{"formula": "AuBaGaZn2", "sg": "No. 107", "xc": "MACE-MPA-0 (machine-learned potential)", "unit cell volume [Å³]": 231.3, "number of formula units Z": 2}
{"formula": "Hg2Cd3S4Te", "sg": "R3m", "xc": "GGA-PBEsol", "unit cell volume (hexagonal axes) [Å³]": 802.4, "number of formula units Z": 3, "volume per atom [Å³]": 26.75}
{"formula": "BaCdSb2", "sg": "No. 129", "xc": "GGA-PBEsol", "unit cell volume (Z = 2) [Å³]": 245.3}
{"formula": "N4Zr3", "sg": "No. 166", "xc": "r²SCAN", "unit cell volume (hexagonal axes, Z = 3) [Å³]": 258.8, "volume per atom [Å³]": 12.32}
{"formula": "B8FeMn", "sg": "No. 10", "xc": "GGA-PBE", "unit cell volume [Å³]": 72.16, "number of formula units Z": 1}
{"formula": "AgScSe2", "sg": "No. 164", "xc": "r2SCANh", "unit cell volume (4 atoms) [Å³]": 87.28, "volume per atom [Å³]": 21.82}
{"formula": "AuB4Hf", "sg": "No. 191", "xc": "LDA", "cell volume V (Z = 1) [Å³]": 59.82}
{"formula": "Ge5SSe3Te", "sg": "No. 160", "xc": "HSE", "unit-cell volume (hexagonal axes) [Å³]": 708.9, "number of formula units Z": 3}